First-principles data

Q: What does r2SCAN+rVV10 give for Au4In2Bi3 intermetallic in C2/m?
A: The states at the Fermi level per eV per atom of its element (Au 5d) is 0.094, the states at the Fermi level per eV per atom of its element (In 5s) is 0.12, the states at the Fermi level per eV per atom of its element (In 5p) is 0.32, the states at the Fermi level per eV per atom of its element (Bi 6s) is 0.026 and the states at the Fermi level per eV per atom of its element (Bi 6p) is 0.65.

Task: estimate the r²SCAN result for TaFe6P4 (tantalum iron phosphide) in P-6m2.
Answer: states at the Fermi level per eV per atom of its element (Ta 5d) 0.60, states at the Fermi level per eV per atom of its element (Fe 3d) 0.75 and states at the Fermi level per eV per atom of its element (P 3p) 0.13

Task: estimate the r²SCAN result for Sc2Pt2Ga3Sn intermetallic in Cm.
Answer: states at the Fermi level per eV per atom of its element (Sc 3d) 0.49, states at the Fermi level per eV per atom of its element (Pt 5d) 0.12, states at the Fermi level per eV per atom of its element (Ga 4s) 0.014, states at the Fermi level per eV per atom of its element (Ga 4p) 0.14, states at the Fermi level per eV per atom of its element (Sn 5s) 0.013 and states at the Fermi level per eV per atom of its element (Sn 5p) 0.18

Task: estimate the r²SCAN result for Sr3Cu2Ge3 (strontium copper germanide) in Cmcm.
Answer: states at the Fermi level per eV per atom of its element (Sr 4d) 0.46, states at the Fermi level per eV per atom of its element (Cu 3d) 0.16, states at the Fermi level per eV per atom of its element (Ge 4s) 0.013 and states at the Fermi level per eV per atom of its element (Ge 4p) 0.77

Task: estimate the r²SCAN result for TiNi2Pd6 in C2/m.
Answer: states at the Fermi level per eV per atom of its element (Ti 3d) 0.53, states at the Fermi level per eV per atom of its element (Ni 3d) 1.51 and states at the Fermi level per eV per atom of its element (Pd 4d) 0.48

Task: estimate the r²SCAN result for VRh6Ge (vanadium rhodium germanide) in P4/mmm.
Answer: states at the Fermi level per eV per atom of its element (V 3d) 0.79, states at the Fermi level per eV per atom of its element (Rh 4d) 0.54, states at the Fermi level per eV per atom of its element (Ge 4s) 0.040 and states at the Fermi level per eV per atom of its element (Ge 4p) 0.17

Task: estimate the r²SCAN result for ScHf3Zr2N6 (scandium hafnium zirconium nitride) in C2/m.
Answer: states at the Fermi level per eV per atom of its element (Sc 3d) 0.39, states at the Fermi level per eV per atom of its element (Hf 5d) 0.39, states at the Fermi level per eV per atom of its element (Zr 4d) 0.56 and states at the Fermi level per eV per atom of its element (N 2p) 0.091

Q: What does r²SCAN give for Ca2Pd4Si3 in Cmce?
A: The states at the Fermi level per eV per atom of its element (Ca 3d) is 0.33, the states at the Fermi level per eV per atom of its element (Pd 4d) is 0.27 and the states at the Fermi level per eV per atom of its element (Si 3p) is 0.49.

Task: estimate the r²SCAN result for CoNi6Cu2 in P-6m2.
Answer: states at the Fermi level per eV per atom of its element (Co 3d) 0.64, states at the Fermi level per eV per atom of its element (Ni 3d) 1.07 and states at the Fermi level per eV per atom of its element (Cu 3d) 0.15

Q: What does r²SCAN give for Fe4Co8AlSi3 (iron cobalt aluminum silicide) in R-3m?
A: The states at the Fermi level per eV per atom of its element (Fe 3d) is 0.061, the states at the Fermi level per eV per atom of its element (Co 3d) is 0.11, the states at the Fermi level per eV per atom of its element (Al 3p) is 0.18 and the states at the Fermi level per eV per atom of its element (Si 3p) is 0.19.

Q: What does r²SCAN give for Pt9Zn2In intermetallic in P4/mmm?
A: The states at the Fermi level per eV per atom of its element (Pt 5d) is 0.84, the states at the Fermi level per eV per atom of its element (Zn 3d) is 0.016, the states at the Fermi level per eV per atom of its element (In 5s) is 0.18 and the states at the Fermi level per eV per atom of its element (In 5p) is 0.12.

Task: estimate the r²SCAN result for LaCoN3 in Cmmm.
Answer: states at the Fermi level per eV per atom of its element (La 5d) 0.067, states at the Fermi level per eV per atom of its element (La 4f) 0.028, states at the Fermi level per eV per atom of its element (Co 3d) 0.42 and states at the Fermi level per eV per atom of its element (N 2p) 0.13

Task: estimate the r²SCAN result for Ni4RhCu4 in I4/mmm.
Answer: states at the Fermi level per eV per atom of its element (Ni 3d) 1.35, states at the Fermi level per eV per atom of its element (Rh 4d) 1.61 and states at the Fermi level per eV per atom of its element (Cu 3d) 0.22

Task: estimate the r²SCAN result for TiTa14W intermetallic in Cmmm.
Answer: states at the Fermi level per eV per atom of its element (Ti 3d) 1.80, states at the Fermi level per eV per atom of its element (Ta 5d) 1.00 and states at the Fermi level per eV per atom of its element (W 5d) 0.50

Q: What does r²SCAN give for ScZrSnC (scandium zirconium tin carbide) in P-3m1?
A: The states at the Fermi level per eV per atom of its element (Sc 3d) is 0.96, the states at the Fermi level per eV per atom of its element (Zr 4d) is 0.55, the states at the Fermi level per eV per atom of its element (Sn 5s) is 0.026, the states at the Fermi level per eV per atom of its element (Sn 5p) is 0.27 and the states at the Fermi level per eV per atom of its element (C 2p) is 0.043.

Task: estimate the r2SCAN+rVV10 result for LaGa2Bi intermetallic in P4/mmm.
Answer: states at the Fermi level per eV per atom of its element (La 5d) 0.30, states at the Fermi level per eV per atom of its element (La 4f) 0.098, states at the Fermi level per eV per atom of its element (Ga 4s) 0.048, states at the Fermi level per eV per atom of its element (Ga 4p) 0.23, states at the Fermi level per eV per atom of its element (Bi 6s) 0.026 and states at the Fermi level per eV per atom of its element (Bi 6p) 0.20

Task: estimate the r²SCAN result for AgGa2Sn2 intermetallic in P4/mbm.
Answer: states at the Fermi level per eV per atom of its element (Ag 4d) 0.058, states at the Fermi level per eV per atom of its element (Ga 4s) 0.099, states at the Fermi level per eV per atom of its element (Ga 4p) 0.32, states at the Fermi level per eV per atom of its element (Sn 5s) 0.098 and states at the Fermi level per eV per atom of its element (Sn 5p) 0.40

Q: What does r2SCAN+rVV10 give for rhombohedral Ir3Te8?
A: The states at the Fermi level per eV per atom of its element (Ir 5d) is 0.40, the states at the Fermi level per eV per atom of its element (Te 5s) is 0.030 and the states at the Fermi level per eV per atom of its element (Te 5p) is 0.22.

Task: estimate the r²SCAN result for Pd8SnSb2 (palladium tin antimonide) in Cm.
Answer: states at the Fermi level per eV per atom of its element (Pd 4d) 0.26, states at the Fermi level per eV per atom of its element (Sn 5s) 0.069, states at the Fermi level per eV per atom of its element (Sn 5p) 0.41, states at the Fermi level per eV per atom of its element (Sb 5s) 0.062 and states at the Fermi level per eV per atom of its element (Sb 5p) 0.44

Q: What does r²SCAN give for ZrCu6Ga6 intermetallic in Immm?
A: The states at the Fermi level per eV per atom of its element (Zr 4d) is 0.78, the states at the Fermi level per eV per atom of its element (Cu 3d) is 0.069, the states at the Fermi level per eV per atom of its element (Ga 4s) is 0.033 and the states at the Fermi level per eV per atom of its element (Ga 4p) is 0.20.

Q: What does r²SCAN give for Sr2MgAg3 intermetallic in Cm?
A: The states at the Fermi level per eV per atom of its element (Sr 4d) is 0.64 and the states at the Fermi level per eV per atom of its element (Ag 4d) is 0.028.

Task: estimate the r²SCAN result for BaLa2ScO5 (barium lanthanum scandium oxide) in Immm.
Answer: states at the Fermi level per eV per atom of its element (Ba 5d) 0.43, states at the Fermi level per eV per atom of its element (La 5d) 0.28, states at the Fermi level per eV per atom of its element (La 4f) 0.057, states at the Fermi level per eV per atom of its element (Sc 3d) 0.049 and states at the Fermi level per eV per atom of its element (O 2p) 0.029

Q: What does r2SCAN+rVV10 give for CaLa2YBi4 intermetallic in P2/m?
A: The states at the Fermi level per eV per atom of its element (Ca 3d) is 0.28, the states at the Fermi level per eV per atom of its element (La 5d) is 0.23, the states at the Fermi level per eV per atom of its element (La 4f) is 0.099, the states at the Fermi level per eV per atom of its element (Y 4d) is 0.20, the states at the Fermi level per eV per atom of its element (Bi 6s) is 0.003 and the states at the Fermi level per eV per atom of its element (Bi 6p) is 0.63.

Q: What does r²SCAN give for La2Ir3AuSi4 (lanthanum iridium gold silicide) in P-4m2?
A: The states at the Fermi level per eV per atom of its element (La 5d) is 0.60, the states at the Fermi level per eV per atom of its element (La 4f) is 0.068, the states at the Fermi level per eV per atom of its element (Ir 5d) is 0.49, the states at the Fermi level per eV per atom of its element (Au 5d) is 0.15 and the states at the Fermi level per eV per atom of its element (Si 3p) is 0.35.